Formula, Symmetry, Case, Functional, Remark, Result
AlInPSb, "Pmmm, No. 47", -, WC, doubtful, mean Fermi velocity ⟨v_F⟩ 8.460 10⁵ m/s
Li₂CN₂ (lithium cyanamide), "I4/mmm, No. 139", "hydrogen at an interstitial site, defect formation energy minimized over growth conditions", r²SCAN with HSE06 band edges, -, formation energy for E_F in the middle of the band gap 2.41 eV
Ta3Tc, P4/mmm, -, DFT-r2SCAN, -, mass density 15.70 g cm⁻³; energy above the lowest-energy combination of other phases 17 meV per atom; cohesive energy per atom 7.85 eV/atom; electronic density of states at the Fermi level N(E_F) 0.56 per eV per atom
C₂₀H₁₀F₂N₂O₂, "P1̄, No. 2", -, r²SCAN+rVV10, -, average electron effective mass 4.00 m0
BiCoZr₂, "P2₁/m, No. 11", -, DFT-r2SCAN, -, net magnetization 0.00 μB/atom
BiGa₂Zn₂, "I4/mmm, No. 139", -, DFT-r2SCAN, -, optical absorption per unit volume of a small spherical particle in water between 400 and 700 nm 4.5 μm²/μm³; optical absorption per unit volume of a small spherical particle in water between 700 and 1350 nm 1.5 μm²/μm³
scandium trialuminide (111) [Pm3̄m]/rubidium hydride (100) [Fm3̄m] interface, -, -, r²SCAN+rVV10 with HSE06 band edges, this method failed a lab check: a barrier's change between two metals on one substrate, Φ_Bn 0.88 eV; Φ_Bp 3.03 eV
Rb2PdF6, P63mc, -, DFT-r2SCAN, -, average on-site force constant of Rb 35 N/m; average on-site force constant of Pd 806 N/m; average on-site force constant of F 136 N/m
Rh₃YP₂, "C2/m, No. 12", -, DFT-r2SCAN, -, mean Bader effective charge Q_B of Y 1.81 e; mean Bader effective charge Q_B of Rh -0.33 e; mean Bader effective charge Q_B of P -0.41 e
SF₆ (sulfur hexafluoride), "C2/m, No. 12", "fluorine vacancy, Wyckoff 4i, at 0.07 0 0.29 in direct coordinates", r²SCAN+rVV10 with HSE06 band edges, -, unpaired electron count at charge +1 0.00; unpaired electron count at charge 0 1; unpaired electron count at charge -1 0.00
MgPbSe₂, "Pmmn, No. 59", -, vdW-DF3-opt2, -, theoretical band gap E_g 0.86 eV
Pt₃B₂S₆, "P6/m, No. 175", -, DFT-r2SCAN, -, shear modulus 13 GPa; Young's modulus of elasticity 34 GPa
CaBaAs₂, "P6̄2m, No. 189", -, HSE06+SOC, -, thermopower of the undoped material at 300 K assuming DOS-proportional scattering -225 μV K⁻¹; thermopower of the undoped material at 600 K assuming DOS-proportional scattering -136 μV K⁻¹; thermopower of the undoped material at 900 K assuming DOS-proportional scattering -194 μV K⁻¹
BiBa₂Te₄, "C2/m, No. 12", -, r²SCAN+rVV10, elastically unstable, elastic constant C11 66.4 GPa; elastic constant C12 31.6 GPa; elastic constant C13 24.7 GPa; elastic constant C22 64.0 GPa; elastic constant C23 25.2 GPa; elastic constant C33 69.2 GPa
La₃As₅O₁₂, "I4̄3m, No. 217", -, DFT-r2SCAN, -, energy above the hull (EAH) 88 meV per atom; cohesive energy per atom 5.27 eV/atom; mass density 4.99 g cm⁻³
U₂MgCs₂Te₆, "C2/m, No. 12", -, DFT-HSE06, -, theoretical direct band gap 1.99 eV
Mg₄Co₂Fe, "I4/mmm, No. 139", -, PBEsol+DMFT, -, maximum PM-phase persistent d-shell moment 1.971 Bohr magnetons; largest instantaneous d-shell magnetic moment 2.217 Bohr magnetons
Au₄Cu₂Sr₃, "C2/m, No. 12", -, DFT-r2SCAN, -, principal EFG component V_zz at the Cu site 5.35 ×10²¹ V/m²; asymmetry parameter η of the Cu EFG tensor 0.02; unsigned quadrupole coupling constant (QCC) of Cu 28.5 MHz; maximum copper nuclear quadrupole resonance (NQR) frequency 14.2 MHz
BiTeBr on Sb2Te3, -, -, r²SCAN+rVV10, "unreliable, as it has next to no gap", binding energy E_b 11.41 meV Å⁻²; d_int 3.532 angstrom
CFN, "Imm2, No. 44", under an applied pressure of 3 GPa, r²SCAN+D3(BJ), doubtful, harmonic mean of the directional hole effective masses 2.435 m0
Pd₃K₂Se₄, "Fddd, No. 70", -, r²SCAN+rVV10, -, formation enthalpy -0.79 eV/atom
BeAg₂SiSe₂S₂, "C2, No. 5", -, r²SCAN+rVV10, -, formation enthalpy -0.56 eV/atom
V₂O₅ (vanadium pentoxide), "Fdd2, No. 43", -, DFT-r2SCAN, -, high-frequency edge of the phonon DOS 1105 cm^-1; highest Γ-point LO phonon wavenumber 1105 cm^-1
SnTl₄Se₃, "I4/mcm, No. 140", -, r²SCAN+rVV10, -, optical absorption per unit volume of a small spherical particle in water between 400 and 700 nm 7.2 μm²/μm³; optical absorption per unit volume of a small spherical particle in water between 700 and 1350 nm 1.9 μm²/μm³